Simulation summary

Formula	Space group	Case	Functional	Remark	Result	measured
CsTc(SO4)2	P-3	-	HSE06	-	calculated minimum vertical gap between the valence and conduction bands 2.36 eV	-
Cu2CdSnTeSe3	Cm	-	r²SCAN+rVV10	-	elastic tensor component C11 96.0 GPa; elastic tensor component C12 33.3 GPa; elastic tensor component C13 51.2 GPa; elastic tensor component C22 94.6 GPa; elastic tensor component C23 51.8 GPa; elastic tensor component C33 76.6 GPa	-
InAlS2	C2/c	-	r²SCAN+rVV10	without LO-TO splitting	maximum zone-center phonon frequency (no LO-TO splitting) 509 cm^-1	-
RbCrF5	Pmc21	-	r²SCAN+U	-	volume 15.4 Å³/atom	-
C12H16Cs2N12O16Zn	C2/m	-	r²SCAN + SOC	-	r²SCAN bandgap including SOC 5.01 eV	-
SrAu2F12	P-4m2	holes	r²SCAN + SOC	-	absolute Seebeck coefficient S(T = 300 K) at doping level N = 1e+18 cm⁻³ 693 μV/K; absolute Seebeck coefficient S(T = 300 K) at doping level N = 1e+19 cm⁻³ 495 μV/K; absolute Seebeck coefficient S(T = 300 K) at doping level N = 1e+20 cm⁻³ 301 μV/K; absolute Seebeck coefficient S(T = 300 K) at doping level N = 1e+21 cm⁻³ 136 μV/K	-
Zr2Zn3Al3	Pmmm	-	r2SCAN	-	elastic tensor component C11 213 GPa; elastic tensor component C12 59.8 GPa; elastic tensor component C13 59.7 GPa; elastic tensor component C22 212 GPa; elastic tensor component C23 63.1 GPa; elastic tensor component C33 207 GPa	-
Sr2ZnO2Br2	C2/m	-1% biaxial strain in the (100) plane	PBEsol	without LO-TO splitting	maximum zone-center phonon frequency (no LO-TO splitting) 684 cm^-1	-
hcp Co(10-10) surface	-	Co termination above Co	r2SCAN	-	surface energy 2.37 J m-2	Co (β (HCP), P63/mmc): mean surface energy 2.1 J/m²
Ag2Zn	I4/mmm	(100) plane strained biaxially by -1.2%	optB88-vdW	doubtful	E_strain 1.280 meV per atom	-
BaCuSn3	I4mm	-	r2SCAN	-	principal component of the electric field gradient at the barium site 1.38 ×10²¹ V/m²; η of the EFG at Ba 0.00; magnitude of e²qQ/h at the Ba site 7.85 MHz; highest NQR transition frequency for Ba 3.93 MHz; principal component of the electric field gradient at the copper site -0.74 ×10²¹ V/m²; η of the EFG at Cu 0.00	-
MgCr2O6	Amm2	-	r²SCAN+U	-	electron effective mass m* 2.60 m0	-
MnPt (101) [P4/mmm] deposited on Ir3Si (101) [I4/mcm]	-	-	r²SCAN+rVV10	-	work of interfacial separation 4.33 J m-2; shortest nearest-neighbor distance across the interface 2.53 Å; contact potential Vc -0.0690 eV	-
Y2ScGa6	P6/mmm	-	r2SCAN	-	NN Ga–Ga separation 2.38 Å; Sc–Ga nearest-neighbor distance 3.12 Å; Y–Ga nearest-neighbor distance 3.14 Å	-
BiTiRuO6	P312	-	r²SCAN shifted to the HSE06 gap	-	calculated energy difference ΔE (absorption onset minus band gap) 0.31 eV; direct-transition absorption onset at α = 10 × 10⁴ cm⁻¹ 2.04 eV; direct optical absorption coefficient α at λ = 589 nm 18 per μm; limiting efficiency of a 0.5-micrometre-thick solar cell based on the direct absorption spectrum 24.1 %	-
MgCdSi2P4	I-4	O_P defect	r²SCAN with HSE06 band edges	-	trap level Et − Ev (+/0) 1.25 eV; trap depth Ec − Et (+/0) 0.86 eV; trap level Et − Ev (0/−) 1.52 eV; trap depth Ec − Et (0/−) 0.59 eV	-
Ce8CN3Cl4	R-3m	-	r2SCAN	-	plasma frequency 1.52 eV; Fermi velocity vF (rms) 1.58 ×10⁵ m/s; electrical resistivity times electron MFP 41.0 ×10⁻¹⁶ Ω m²; smallest intraband plasma frequency 1.02 eV; Drude plasma energy (maximum over directions) 1.72 eV; ρ × λ (best axis) 36.0 ×10⁻¹⁶ Ω m²	-
MgSiP2	Pna21	Mg_Si defect	r²SCAN with HSE06 band edges	further charges may be stable	trap level Et − Ev (−/2−) 0.91 eV; trap depth Ec − Et (−/2−) 1.64 eV	-
BaCaMg	I4mm	-	HSE06	-	calculated E_gap 0.00 eV	-
Mg2PdSn2	C2/m	119Sn Mössbauer spectrum	r2SCAN	-	average Mössbauer isomer shift (IS) referenced to CaSnO3 or SnO2 1.91 mm/s	-
Fr2NbIBr5	I4mm	-	r²SCAN+rVV10 shifted to the HSE06 gap	-	refractive index n (λ → ∞) 2.05; electronic dielectric constant 4.20; RI at 589 nm 1.97; static electronic birefringence 0.059; double refraction for 589 nm light 0.074; direct-transition absorption onset at α = 1 × 10⁴ cm⁻¹ 1.56 eV	-
IrPtZn2	P4/mmm	-	r2SCAN	-	reflectance at a wavelength of 450 nm 53 %; reflectance at a wavelength of 550 nm 56 %; reflectance at a wavelength of 633 nm 59 %; reflectance at a wavelength of 650 nm 59 %	-
amorphous Hf48Ti22La20Ba10 oxide	-	-	r²SCAN+rVV10	a learned potential made the glass	k_min(300 K) in the Cahill-Pohl model 0.81 W/(m·K); Cahill–Pohl κ_min(T → ∞) 0.88 W/(m·K); longitudinal sound velocity 4.61 km s⁻¹; shear sound velocity 2.32 km s⁻¹	-
LaZn2	P6/mmm	-	r2SCAN	-	shear modulus of elasticity 17.7 GPa; modulus of elasticity 47.6 GPa; transverse contraction ratio 0.35; ρ_calc 6.53 g/cm³; bulk modulus of elasticity 45.7 GPa; universal elastic anisotropy (AU) 3.1	-
Sr3Cu2Mg2P4	P-3m1	-	r2SCAN	-	ρ_calc 3.902 g/cm³; average nearest-neighbor distance 2.661 Å; a 4.190 Å; lattice parameter c 15.75 Å; mean distance between the copper site and the 3 closest atoms 2.419 Å	-
HfZr2Cu3Al3	Amm2	-	r2SCAN	-	5d-projected electron count per Hf site in the occupied bands 3.1; hafnium 5d band centre (filled states only, Fermi level at zero) -2.31 eV; 4d-projected electron count per Zr site in the occupied bands 3.1; zirconium 4d band centre (filled states only, Fermi level at zero) -2.12 eV; 3d-projected electron count per Cu site in the occupied bands 9.6; copper 3d band centre (filled states only, Fermi level at zero) -3.92 eV	-
BiAlSbO6	P-31c	-	r2SCAN	-	ε1 at 633 nm 4.0; ε″(633 nm) 1.3	-
MgAl2Po4(100) surface	I-4	-	band alignment in G0W0 (on r²SCAN's bands)	a learned potential puts a cut that couldn't be used 0.05 J/m² lower	G0W0 ionization potential of the most stable surface 6.54 eV; depth of the G0W0 quasiparticle conduction band edge below the vacuum level 4.38 eV	-
MgZr2Co3	P4/mmm	-	r²SCAN + SOC	-	orbital magnetic moment of zirconium with spins along the a axis -0.003 μB	-
Ni3In2Te2	C2/m	(100) plane strained biaxially by +1.5%	PBEsol	-	density of states within about 0.2 eV of the Fermi energy 0.508 states/eV per atom; E_strain 3.002 meV per atom; mean in-plane stress σ∥ (positive = tensile) 1.700 GPa	-
CsPbGeO3F	P-6m2	-	r2SCAN	-	enthalpy of formation -1.70 eV per atom	-
ZnNbVO6	Cm	ε_[100] = +1%, uniaxial	PBEsol	-	calculated E_gap 2.23 eV	-